Q: What does r2SCAN give for SnCd3Se2Te2 (Fmm2, #42)?
A: The cell volume V is 863.8 Å³ and the number of formula units Z is 4.

Q: What does PET-MAD-S 1.6 (machine-learned potential) give for In6AgNi3 (P3m1, #156)?
A: The conventional cell volume is 185.9 Å³, the number of atoms in the cell is 10 and the volume per atom is 18.59 Å³.

Q: What does PET-OMAD-S (machine-learned potential) give for Ti3Te (Cmcm, #63)?
A: The unit cell volume is 287.6 Å³, the number of atoms in the cell is 16 and the volume per atom is 17.98 Å³.

Task: estimate the PBE result for wolframite-type TaScO4 (P2/c, #13).
Answer: unit cell volume (Z = 2) 143.0 Å³ and volume per atom 11.92 Å³

Q: What does r2SCAN give for AlPtY (Pnma, #62)?
A: The volume of the unit cell (12 atoms) is 235.3 Å³.

Task: estimate the CHGNet 0.3.0 (machine-learned potential) result for AlGaN2 (Cm, #8).
Answer: unit cell volume 178.4 Å³, number of formula units Z 4 and volume per atom 11.15 Å³

Task: estimate the r2SCAN result for Cu2HfSi2 (Cmcm, #63).
Answer: cell volume V (Z = 4) 286.4 Å³

Task: estimate the PBEsol result for PbCaSSe (R3m, #160).
Answer: unit cell volume (hexagonal axes, Z = 3) 307.8 Å³